Computed values

Q: What does r²SCAN give for InMo3Cr2V6 (Immm, No. 71)?
A: The maximum distance from Mo to its first-shell neighbors is 3.057 Å.

Task: estimate the r²SCAN result for ZrMo2O8 (Pmn21) (-2% uniaxial strain along [001]).
Answer: maximum distance from Mo to its first-shell neighbors 1.811 Å and average transverse strain 0.636 %